Calculated properties

We ran r²SCAN+U on scheelite-type yttrium chromate(V) (remark: the magnetic order is undecided) and found that its total spin moment is 0.00 μB/formula unit.

We ran r²SCAN+rVV10 on monoclinic FeCo3Pd4Ni6 (space group Pm) (remark: another spin order may be lower) and found that its total spin moment is 14.69 μB/formula unit.